Bi2MoSbO8 [Cmmm] / r2SCAN+U / distance between the nearest molybdenum and oxygen atoms: 1.84 Å / distance between the nearest antimony and oxygen atoms: 2.01 Å / distance between the nearest bismuth and oxygen atoms: 2.25 Å
Cd2SPo [I-42d] / r²SCAN / hole effective mass m_h* harmonically averaged over directions: 0.125 m₀
Cs2SrNb2O7 [C2/m] / r²SCAN / distance between the nearest niobium and oxygen atoms: 1.85 Å / distance between the nearest strontium and oxygen atoms: 2.76 Å / distance between the nearest cesium and oxygen atoms: 2.90 Å
CuMg2Se3 [P63/mcm] / r²SCAN / plasma energy ħω_p: 3.25 eV / RMS Fermi velocity: 4.70 ×10⁵ m/s / figure of merit ρ_0λ: 22.7 ×10⁻¹⁶ Ω m² / ω_p,min: 0.70 eV / maximum plasma frequency: 3.94 eV / product of resistivity and electron mean free path along the most favourable axis: 15.4 ×10⁻¹⁶ Ω m²
Cr2RhTe6 [P-31m] / r2SCAN+rVV10 / d ln μ/d ln V of the magnetic moment μ: 0.48 / bulk modulus: 41.3 GPa
Y6Al2O [Fm-3m], (111) surface, ending in half a plane of O over Y3Al / r²SCAN / half the trace of the surface stress tensor (tensile positive): 0.2 N/m
Co3Ga2 [R-3m] / r²SCAN / largest site-resolved magnetic moment: 1.47 μ_B / magnetisation μ_0M: 0.00 T / magnitude of the spin polarization at the Fermi level: 0.00 % / min(E_non-FM) − E_FM: -14 meV per magnetic atom
Hf6N [P-31m] / r²SCAN / R(450 nm): 52 % / R(550 nm): 54 % / R(633 nm): 49 % / R(650 nm): 50 %